Simulation summary

Compound	Symmetry	Functional	Result
OsSi4As4	P1, #1	r²SCAN	average Bader volume of Os 21.3 Å³; average Bader volume of Si 13.0 Å³; average Bader volume of As 24.1 Å³
Ru6GaAl5	Immm, #71	r²SCAN	average Bader volume of Ru 20.6 Å³; average Bader volume of Ga 10.9 Å³; average Bader volume of Al 5.0 Å³
HgI3	C2	r²SCAN+rVV10	average Bader volume of Hg 26.9 Å³; average Bader volume of I 44.9 Å³
C18H24N2O10S2	P-1	r²SCAN+rVV10	average Bader volume of C 9.3 Å³; average Bader volume of H 4.6 Å³; average Bader volume of O 17.3 Å³; average Bader volume of N 12.7 Å³; average Bader volume of S 4.9 Å³
C8H20Cl3NPd	C2/m, #12	r²SCAN+rVV10	average Bader volume of N 7.3 Å³; average Bader volume of H 6.2 Å³; average Bader volume of Pd 19.8 Å³; average Bader volume of C 8.7 Å³; average Bader volume of Cl 30.3 Å³
Nb7Ru6B8	P6/m, #175	r²SCAN	average Bader volume of Nb 11.8 Å³; average Bader volume of Ru 15.7 Å³; average Bader volume of B 8.6 Å³
Sr6PdAg2	P21/c	r²SCAN	average Bader volume of Sr 31.0 Å³; average Bader volume of Pd 47.3 Å³; average Bader volume of Ag 60.0 Å³
Ba8CuGa2	C2/m, #12	r²SCAN	average Bader volume of Ba 40.2 Å³; average Bader volume of Cu 50.9 Å³; average Bader volume of Ga 52.7 Å³
PaOBrCl	R3m, #160	r²SCAN+rVV10	average Bader volume of Pa 17.8 Å³; average Bader volume of O 11.0 Å³; average Bader volume of Br 32.6 Å³; average Bader volume of Cl 28.8 Å³
ZrTiZnN	Cmcm	r²SCAN	average Bader volume of Zr 14.6 Å³; average Bader volume of Ti 10.5 Å³; average Bader volume of Zn 18.9 Å³; average Bader volume of N 11.8 Å³
Ba2InGe3	Cm, #8	r²SCAN	average Bader volume of Ba 29.3 Å³; average Bader volume of In 31.0 Å³; average Bader volume of Ge 29.8 Å³
Sr6Ru3O14	P3, #143	r²SCAN	average Bader volume of Sr 17.0 Å³; average Bader volume of Ru 11.9 Å³; average Bader volume of O 15.7 Å³
Zn3P2S8	P-4n2, #118	r²SCAN	average Bader volume of Zn 13.2 Å³; average Bader volume of P 10.3 Å³; average Bader volume of S 27.3 Å³
Sr2MgPt4Sb3	P-4m2, #115	r²SCAN	average Bader volume of Sr 19.0 Å³; average Bader volume of Mg 6.6 Å³; average Bader volume of Pt 28.1 Å³; average Bader volume of Sb 23.3 Å³
Pm2TeS2	P-3m1, #164	r²SCAN+rVV10	average Bader volume of Pm 19.4 Å³; average Bader volume of Te 43.7 Å³; average Bader volume of S 29.2 Å³
LiSnRuO4	Imma, #74	r²SCAN	average Bader volume of Li 3.4 Å³; average Bader volume of Sn 10.2 Å³; average Bader volume of Ru 11.8 Å³; average Bader volume of O 13.6 Å³
CaCu3Si2	C2/m, #12	r²SCAN	average Bader volume of Ca 13.6 Å³; average Bader volume of Cu 14.0 Å³; average Bader volume of Si 19.3 Å³
PtCu3Au2	Cmmm, #65	r²SCAN	average Bader volume of Pt 17.5 Å³; average Bader volume of Cu 10.6 Å³; average Bader volume of Au 17.7 Å³
Mg2ZrRh4Ge	P4/mmm	r²SCAN	average Bader volume of Mg 5.0 Å³; average Bader volume of Zr 12.7 Å³; average Bader volume of Rh 20.7 Å³; average Bader volume of Ge 14.3 Å³
Co2Ni2Ga	R-3m, #166	r²SCAN	average Bader volume of Co 11.0 Å³; average Bader volume of Ni 11.6 Å³; average Bader volume of Ga 11.6 Å³
Rb2Cr2O(AsO4)2	Pnma, #62	r²SCAN+U	average Bader volume of Rb 26.5 Å³; average Bader volume of Cr 7.7 Å³; average Bader volume of As 7.8 Å³; average Bader volume of O 15.4 Å³
Ca5AgZn4	P4/mmm, #123	r²SCAN	average Bader volume of Ca 15.4 Å³; average Bader volume of Ag 35.2 Å³; average Bader volume of Zn 33.3 Å³
Rh2Pd13	P-1, #2	r²SCAN	average Bader volume of Rh 14.7 Å³; average Bader volume of Pd 14.9 Å³
Sr2Tc2Ge2N	C2/m, #12	r²SCAN	average Bader volume of Sr 18.7 Å³; average Bader volume of Tc 19.6 Å³; average Bader volume of Ge 25.7 Å³; average Bader volume of N 14.1 Å³
MnCr2TeO8	Cmmm	r²SCAN+U	average Bader volume of Mn 6.9 Å³; average Bader volume of Cr 7.5 Å³; average Bader volume of Te 8.5 Å³; average Bader volume of O 11.4 Å³
NbSe2IBr	P-1, #2	r²SCAN+rVV10	average Bader volume of Nb 13.6 Å³; average Bader volume of Se 27.7 Å³; average Bader volume of I 40.0 Å³; average Bader volume of Br 31.2 Å³
Sc5Au6Al	Immm, #71	r²SCAN	average Bader volume of Sc 10.9 Å³; average Bader volume of Au 26.9 Å³; average Bader volume of Al 8.6 Å³
B2 YAu	Pm-3m, #221	r²SCAN	average Bader volume of Y 15.6 Å³; average Bader volume of Au 30.5 Å³
K2Zn5P4	Cmcm, #63	r²SCAN	average Bader volume of K 19.3 Å³; average Bader volume of Zn 14.1 Å³; average Bader volume of P 26.3 Å³
Zr2OsPtSb2	I-42d, #122	r²SCAN	average Bader volume of Zr 14.7 Å³; average Bader volume of Os 24.7 Å³; average Bader volume of Pt 25.3 Å³; average Bader volume of Sb 24.6 Å³
Hf4ZrRh5	P4/mmm, #123	r²SCAN	average Bader volume of Hf 13.1 Å³; average Bader volume of Zr 14.8 Å³; average Bader volume of Rh 21.3 Å³
ZrNbB3	Cmcm	r²SCAN	average Bader volume of Zr 11.4 Å³; average Bader volume of Nb 13.4 Å³; average Bader volume of B 9.6 Å³